First-principles data

Ca3Zn2Ga3 (space group Cmcm, orthorhombic) by r²SCAN -> energy above the hull (EAH) 22 meV/atom, crystal binding energy relative to isolated atoms 2.69 eV atom⁻¹, N(E_F) 0.54 per eV per atom, unrenormalised electronic heat capacity coefficient 10.16 mJ/(mol K²), ρ 4.33 g/cm3
In2Hf2(Se2)(P2Se6)Se4 (space group P-1) by PET-MAD, harmonic, on a structure that the potential relaxed and DFT didn't -> upper-to-lower edge frequency ratio of the lowest phonon band gap (machine-learning potential, 1 if no gap) 1.34, zero-point energy from a machine-learned potential 28.6 meV/atom, S_vib (298 K, MLIP) 697 J/(mol K)